[HISS] Cd4ZnS5 (R3m), (11-20) surface, 4.0 Å film: valence band maximum below the vacuum level = 6.99 eV
[r2SCAN+U+rVV10] rhombohedral sodium manganese bromide NaMnBr₃ (R3̄): net magnetic moment μ = 0.00 μB per atom
[r²SCAN] monoclinic lanthanum zirconium oxide La₂ZrO₅ (P2₁/c): atomic volume = 14.2 Å³/atom
[r²SCAN] LaMgNi4 (F-43m), (110) surface, ending in LaMgNi2 over 2 Ni: electron work function = 2.92 eV
[r2SCAN+U] trigonal potassium thallium manganese fluoride KTlMnF₆ (P3̄1c): shortest Mn–F distance = 2.13 Å, shortest Tl–F distance = 2.18 Å, shortest K–F distance = 2.67 Å
[PBE0] tetragonal uranium tetraboride (UB₄) (P4/mbm): unit-cell edge length a = 7.098 Å, lattice parameter c = 4.004 Å [experiment: a = 7.08, c = 3.978 Å (ThB4 type, X-ray diffraction)]
[r2SCAN+rVV10] triclinic C₁₁H₈O₄ (P1̄): shortest C–H distance = 1.08 Å, shortest C–O distance = 1.21 Å, distance between nearest carbon atoms = 1.37 Å
[r²SCAN] Ti2RhIr (Cmmm) (remark: metallic, and in good metals electrons carry most of the heat): ratio of bulk modulus to shear modulus = 3.05, speed of sound (longitudinal) = 5.44 km s⁻¹, sound velocity vT (shear mode) = 2.60 km s⁻¹, average elastic wave velocity vm = 2.92 km s⁻¹, Debye temperature θD = 354 K, minimal lattice thermal conductivity (k_min) = 0.98 W/mK
[GGA-PBEsol] tetragonal stannic oxide (SnO₂) (I4/m), sheared by +1.12% between the [100] and [001] axes: strain energy per atom = 0.343 meV/atom, σ_shear = 0.641 GPa
[r2SCAN+U and HSE06] monoclinic yttrium bismuth chromium oxide YBi₃Cr₄O₁₂ (Pm): elastic constant C46 = -0.1 GPa
[r2SCAN+rVV10 and r2SCAN] monoclinic Y₂CaTe₂Se₂ (P2/m): average LO phonon energy = 27 meV
[r2SCAN+rVV10] monoclinic barium silver copper bromide BaAgCuBr₅ (C2/c): shortest Cu–Br distance = 2.40 Å, shortest Ag–Br distance = 2.58 Å, shortest Ba–Br distance = 3.26 Å
[r²SCAN] orthorhombic titanium platinum nickel silicide Ti₃Pt₂NiSi₃ (Imm2): calculated widest DOS gap near the Fermi level EF = 0.963 eV, calculated E_LUMO − E_HOMO = 0.963 eV
[r²SCAN] CsSrSbO3 (P3): crystal density = 4.85 g/cm^3, atomization energy per atom = 4.41 eV atom⁻¹
[PET-MAD-S 1.6 (machine-learned potential)] tetragonal rubidium sodium indium fluoride Rb₂NaInF₆ (I4/m) (remark: doubtful): lowest zone-centre optic mode frequency (negative when imaginary) = 27.80 cm^-1
[HSE] monoclinic Sr₃BaAsSbBr₂ (Pm) (remark: doubtful): hole conductivity effective mass (directional harmonic mean) = 0.618 m0